Calculations on gugiaite (Ca2BeSi2O7) with r2SCAN meta-GGA yield a second-order elastic constant C11 of 225 GPa, a second-order elastic constant C12 of 81.6 GPa, a second-order elastic constant C13 of 60.5 GPa, a second-order elastic constant C33 of 209 GPa, a second-order elastic constant C44 of 49.5 GPa and a second-order elastic constant C66 of 93.6 GPa. With r2SCAN meta-GGA, we obtain for hexagonal Zr4C2PS (space group P-6m2) a second-order elastic constant C11 of 317 GPa, a second-order elastic constant C12 of 91.5 GPa, a second-order elastic constant C13 of 106 GPa, a second-order elastic constant C33 of 347 GPa and a second-order elastic constant C44 of 144 GPa. With r2SCAN meta-GGA, we obtain for Sr2ScIr4Ge3 (space group P-4m2) a second-order elastic constant C11 of 193 GPa, a second-order elastic constant C12 of 96.1 GPa, a second-order elastic constant C13 of 95.2 GPa, a second-order elastic constant C33 of 187 GPa, a second-order elastic constant C44 of 52.4 GPa and a second-order elastic constant C66 of 76.7 GPa. Calculations on SrLaMo2O8 (space group I-4) with r²SCAN+U yield a second-order elastic constant C16 of 21.2 GPa.